| crystal | symmetry | case | functional | calculated widest gap in the density of states around E_F [eV] | calculated energy gap between occupied and unoccupied states [eV] | net spin magnetisation per cell [μB] | maximum site-projected spin moment [μB] |
|---|---|---|---|---|---|---|---|
| palladium fluoride PdF4 | I4_1md, #109 | iridium at the palladium position (Ir_Pd), 1 of 8 replaced | HISS | 2.228 | 2.228 | 1 | 0.614 |